Calculated properties

Li$_3$AgMoO$_5$ (Cc) was studied in r2SCAN+rVV10, where its net moment per formula unit equals 0.00 μB.
Cr$_4$TiCN$_4$ (P3m1) was studied in r2SCAN meta-GGA (remark: another spin order may be lower), where its magnetic moment per formula unit equals 2.93 μB.
L10 FePt (P4/mmm) was studied in r2SCAN meta-GGA, where its net moment equals 3.54 μB/formula unit.
SrYGaTe$_4$ (P$\bar{1}$) was studied in r2SCAN meta-GGA, where its total spin moment equals 0.00 μB/formula unit.
CeIr2 (Fd-3m) was studied in AM05, where its net moment equals 0.00 μB/formula unit.
Within r2SCAN+rVV10, CoTi$_2$Te$_5$ (P3m1) (remark: the magnetic order is undecided) is found to have a total magnetic moment of 0.28 μB per formula unit.
Within DFT (PBEsol), Sr2Co3O5 (Immm) (remark: another spin order may be lower) is found to have a magnetic moment per formula unit of 7.1 μB.
lithium hydrogen carbonate (P2$_1$) was studied in r2SCAN+rVV10, where its net moment per formula unit equals 0.00 μB.
Within r2SCAN+rVV10, Ra$_3$Sb$_4$ (Fdd2) is found to have a total spin moment of 0.00 μB/formula unit.
RbVI$_3$ (P6$_3$/mmc) was studied in r2SCAN meta-GGA (remark: not the ground state), where its magnetic moment equals 3.0 μB/formula unit.
Within r2SCAN meta-GGA, As2IrCoO6 (P4mm) (remark: another spin order may be lower) is found to have a net magnetic moment of 3.53 μB per formula unit.
2H-LiNbS$_2$ was studied in r2SCAN+rVV10, where its total moment μ$_{tot}$ equals 0.00 μB per formula unit.
Within r2SCAN meta-GGA, CoZn2Si (P21) is found to have a total spin moment of 0.00 μB per formula unit.
Within r2SCAN meta-GGA, Mn4Os (I4/m) is found to have a magnetic moment of 0.00 μB per formula unit.
L12 MnNi$_3$ was studied in DFT (PBE), where its magnetic moment per formula unit equals 4.62 μB.
RhCo2Ni (Pmm2) was studied in DFT (PBEsol) (remark: another spin order may be lower), where its net moment per formula unit equals 4.74 μB.